First-principles data

| formula | space group | functional | result |
|---|---|---|---|
| monoclinic chromyl fluoride | P21/c, monoclinic | r2SCAN+rVV10 | Δa/a0 in percent at a ΔV/V0 of 1% 0.49; per cent change in b-axis length for a unit-cell volume change of 1 per cent 0.42; percent expansion of the c axis for 1% volume expansion 0.09 |
| hexagonal tantalum digermanide | P6222, hexagonal | r2SCAN meta-GGA | Δa/a0 in percent at a ΔV/V0 of 1% 0.38; percent expansion of the c axis for 1% volume expansion 0.24 |
| tetragonal pentaniobium trisilicide | I4/mcm, tetragonal | r2SCAN meta-GGA | Δa/a0 in percent at a ΔV/V0 of 1% 0.30; percent expansion of the c axis for 1% volume expansion 0.40 |
| orthorhombic Be2PN3 | Cmc21, orthorhombic | r2SCAN meta-GGA | Δa/a0 in percent at a ΔV/V0 of 1% 0.35; per cent change in b-axis length for a unit-cell volume change of 1 per cent 0.34; percent expansion of the c axis for 1% volume expansion 0.31 |
| monoclinic Cr2TiS4 | C2/m, monoclinic | r2SCAN meta-GGA | Δa/a0 in percent at a ΔV/V0 of 1% 0.42; per cent change in b-axis length for a unit-cell volume change of 1 per cent 0.32; percent expansion of the c axis for 1% volume expansion 0.31 |
| hexagonal Ba3MgPt2O9 | P63/mmc, hexagonal | r2SCAN meta-GGA | Δa/a0 in percent at a ΔV/V0 of 1% 0.34; percent expansion of the c axis for 1% volume expansion 0.32 |